Ca2PtPd in P4/mmm
functional: HSE12s
unit cell volume: 85.93 Å³
number of atoms in the cell: 4
volume per atom: 21.48 Å³

ZnGePAs in R3m
functional: DFT-PBE
unit cell volume (hexagonal axes, 12 atoms): 267.0 Å³

CsHg in Pm-3m
functional: DFT-HSE06
unit cell volume (Z = 1): 103.7 Å³

SnSiO4 in C2221
functional: MACE-MPA-0 (machine-learned potential)
unit cell volume (24 atoms): 430.3 Å³
volume per atom: 17.93 Å³